## gallium aluminum nitride GaAlN₂ (space group P3m1, no. 156)
PBE results
cell volume V: 134.6 Å³
number of formula units Z: 3

## intermetallic PtPd₂Ga (space group P4/mmm, no. 123)
LDA results
cell volume V (Z = 1): 56.50 Å³

## SnSi4C (space group Cm)
PET-OMAD-S (machine-learned potential) results
cell volume V (Z = 2): 219.8 Å³

## indium scandium nitride InSc₂N₃ (space group P3̄m1, no. 164)
MACE-MPA-0+D3(BJ) (machine-learned potential) results
cell volume V (6 atoms): 70.09 Å³